DFT results

| crystal | space group | functional | remark | result |
|---|---|---|---|---|
| V3O4 (vanadium oxide) | I4/mmm | PBEsol | doubtful | cell volume (Z = 2) 128.5 Å³ |
| Zn4MoN4 (zinc molybdenum nitride) | P1 | r²SCAN | - | unit cell volume (Z = 8) 910.1 Å³; volume per atom 12.64 Å³ |